Computed values

[HSE06 + spin-orbit coupling] Al0.75Ga0.25Sb/InAs on GaSb(110): conduction band discontinuity ΔEc (positive if higher in InAs) = -1.42 eV, valence band discontinuity ΔEv (positive if higher in Al0.75Ga0.25Sb) = 0.333 eV, computed bandgap of Al0.75Ga0.25Sb = 1.34 eV, computed bandgap of InAs = 0.253 eV
[HSE06 + spin-orbit coupling] Ge–Ge0.4375Si0.5625 heterointerface, (001) orientation, at the in-plane lattice constant of Ge0.4375Si0.5625: conduction band discontinuity ΔEc (positive if higher in Ge0.4375Si0.5625) = -0.281 eV, valence band discontinuity ΔEv (positive if higher in Ge) = 0.590 eV, computed bandgap of Ge = 0.672 eV, computed bandgap of Ge0.4375Si0.5625 = 0.981 eV
[HSE06 + spin-orbit coupling] ZnTe0.875Se0.125–Cd0.5625Mg0.4375S0.1875Se0.8125 heterointerface, (001) orientation, at the in-plane lattice constant of InP: conduction band discontinuity ΔEc (positive if higher in Cd0.5625Mg0.4375S0.1875Se0.8125) = -0.893 eV, valence band discontinuity ΔEv (positive if higher in ZnTe0.875Se0.125) = 1.27 eV, computed bandgap of ZnTe0.875Se0.125 = 1.92 eV, computed bandgap of Cd0.5625Mg0.4375S0.1875Se0.8125 = 2.30 eV
[HSE06 + spin-orbit coupling] Si0.84375Ge0.15625/Si0.15625Ge0.84375 on Si0.75Ge0.25(001): conduction band discontinuity ΔEc (positive if higher in Si0.15625Ge0.84375) = 0.343 eV, valence band discontinuity ΔEv (positive if higher in Si0.84375Ge0.15625) = -0.679 eV, computed bandgap of Si0.84375Ge0.15625 = 1.009 eV, computed bandgap of Si0.15625Ge0.84375 = 0.673 eV